{"compound": "Ti5V3Cr16", "space_group": "P-43m", "method": "DFT (r2SCAN)", "unit cell volume [Å³]": 307.3, "number of formula units Z": 1}
{"compound": "ordered Al0.75Ga0.25P", "space_group": "P-43m", "method": "PBE+D3(BJ)", "conventional cell volume [Å³]": 163.2, "number of atoms in the cell": 8}
{"compound": "NbP", "space_group": "I41md", "method": "DFT (PBE)", "cell volume V [Å³]": 127.9, "number of formula units Z": 4}
{"compound": "WSi2N4", "space_group": "P6_3/mmc", "method": "DFT (r2SCAN)", "cell volume [Å³]": 146.6, "number of formula units Z": 2}
{"compound": "tantalum nitride Ta2N", "space_group": "P6_3/mmc", "method": "PET-MAD-S 1.6 (machine-learned potential)", "cell volume (Z = 2) [Å³]": 80.19, "volume per atom [Å³]": 13.37}
{"compound": "CaLaPt2Zn2", "space_group": "P-3m1", "method": "DFT (r2SCAN)", "conventional cell volume [Å³]": 128.8, "number of formula units Z": 1}
{"compound": "Nb6Zr3Ge2C7", "space_group": "P-3m1", "method": "DFT (r2SCAN)", "unit cell volume [Å³]": 237.1, "number of atoms in the cell": 18, "volume per atom [Å³]": 13.17}
{"compound": "intermetallic CaPdIn", "space_group": "Pnma", "method": "DFT (r2SCAN)", "unit cell volume (12 atoms) [Å³]": 271.4}
{"compound": "TaLa2PO8", "space_group": "Cm", "method": "DFT (PBE)", "cell volume V (Z = 2) [Å³]": 304.6}
{"compound": "indium gold oxide InAuO", "space_group": "Cmme", "method": "MACE-MPA-0 (machine-learned potential)", "volume of the unit cell [Å³]": 258.8, "number of atoms in the cell": 12, "volume per atom [Å³]": 21.56}
{"compound": "magnesium nickel oxide Mg3NiO4", "space_group": "Cmmm", "method": "r2SCAN+rVV10", "unit cell volume (Z = 2) [Å³]": 146.3}
{"compound": "Sc4Se3STe2", "space_group": "C2", "method": "HISS", "unit cell volume [Å³]": 530.2, "number of formula units Z": 2}